Simulation summary

InGa2N3 (Cmc21) was studied in r2SCAN, where its electron Frohlich coupling equals 0.351, its electron polaron binding equals 29 meV, its electron polaron mass equals 0.15 m_e, its hole Frohlich coupling equals 1.07, its hole polaron binding equals 89 meV and its hole polaron mass equals 1.8 m_e.